{"compound": "HfS2(0001) (P-3m1)/AlNbO4(001) (C2/m)", "method": "r2SCAN+rVV10", "work of separation [J m-2]": 0.314, "shortest film–substrate distance [angstrom]": 3.08, "interface dipole [eV]": -0.134}
{"compound": "K2PdCl4(100) (P4/mmm)/BaCu2S2(101) (Pnma)", "method": "r2SCAN+rVV10", "work of separation [J m-2]": 0.49, "shortest film–substrate distance [angstrom]": 2.79, "interface dipole [eV]": -1.27}
{"compound": "MnS(100) (Fm-3m)/CaWO4(001) (I41/a)", "method": "r2SCAN+rVV10", "work of separation [J m-2]": 0.94, "shortest film–substrate distance [angstrom]": 2.16, "interface dipole [eV]": 0.40}
{"compound": "In2O3(110) (bixbyite structure) covered by CuZn(110)", "method": "r2SCAN+rVV10", "remark": "this method failed a lab check: a work of adhesion's change between two substrates", "work of separation [J m-2]": 1.57, "work of adhesion (lesser of the work of separation and twice the metal surface energy) [J m-2]": 1.57, "Young contact angle θY [degrees]": 92}
{"compound": "P-4m2 AlInAs2(100) [zincblende (110)] on Pnma SrV2O6(001)", "method": "r2SCAN+rVV10", "work of separation [J m-2]": 0.582, "shortest film–substrate distance [angstrom]": 1.78, "interface dipole [eV]": 0.750}
{"compound": "InSe(0001) (P63/mmc)/MoTe2(0001) (P63/mmc), fit 2", "method": "r2SCAN+rVV10", "work of separation [J m-2]": 0.246, "shortest film–substrate distance [angstrom]": 3.68, "interface dipole [eV]": 0.0760}
{"compound": "Nb5B6(010) (Cmmm)/MgGeP2(110) (I-42d)", "method": "r2SCAN+rVV10", "remark": "this method failed a lab check: work of separation", "work of separation [J m-2]": 3.38}
{"compound": "F-43m SiC(110) on P-43m Cu3VS4(110)", "method": "r2SCAN+rVV10", "work of separation [J m-2]": 1.35, "shortest film–substrate distance [angstrom]": 1.97, "interface dipole [eV]": 0.87}
{"compound": "Sr3Ti2O7(001) (I4/mmm)/ZnAs2(100) (P21/c)", "method": "r2SCAN+rVV10", "work of separation [J m-2]": 0.62, "shortest film–substrate distance [angstrom]": 2.03, "interface dipole [eV]": -2.58}
{"compound": "SrMg2Sb2(10-11) (P-3m1)/BaGeO3(001) (P212121)", "method": "r2SCAN+rVV10", "work of separation [J m-2]": 0.69, "shortest film–substrate distance [angstrom]": 2.00, "interface dipole [eV]": 1.57}
{"compound": "GaAsO4(01-12) (P3121)/ScTaO4(110) (P2/c), fit 2", "method": "r2SCAN+rVV10", "work of separation [J m-2]": 1.12, "shortest film–substrate distance [angstrom]": 1.80}
{"compound": "Ti2O3(11-20) (R-3c)/MgO(100) (Fm-3m)", "method": "r2SCAN+rVV10", "remark": "this method failed a lab check: work of separation", "work of separation [J m-2]": 1.07}
{"compound": "Ni2Ge(100) (Pnma)/LuNbO4(010) (C2/c)", "method": "r2SCAN+rVV10", "remark": "this method failed a lab check: work of separation", "work of separation [J m-2]": 0.870}
{"compound": "Ag3AsSe3(11-20) (R3c)/MoO3(100) (Pnma)", "method": "r2SCAN+rVV10", "work of separation [J m-2]": 0.31, "shortest film–substrate distance [angstrom]": 2.30, "interface dipole [eV]": -1.50}
{"compound": "NbTe4(110) (P4/mcc)/Ti2InN(10-10) (P63/mmc)", "method": "r2SCAN+rVV10", "work of separation [J m-2]": 0.89, "shortest film–substrate distance [angstrom]": 2.73, "ΔΦ (film relative to the substrate) [eV]": 0.36}
{"compound": "Mn2Au(110) (I4/mmm)/InP(111)B (F-43m)", "method": "r2SCAN+rVV10", "remark": "this method failed a lab check: work of separation", "work of separation [J m-2]": 2.09}